SnGeO$_{3}$ in R$\bar{3}$, No. 148
functional: ensemble Monte Carlo (on r2SCAN's valleys corrected by HSE06)
remark: with couplings borrowed from higher states
electron mobility along the field by Monte Carlo: 33 cm²/(V s)
mean energy of electrons at 100 kV/cm: 0.043 eV
mean velocity of electrons over their first 50 nm at 100 kV/cm: 0.28 10⁷ cm/s
drift velocity of electrons at 100 kV/cm: 0.28 10⁷ cm/s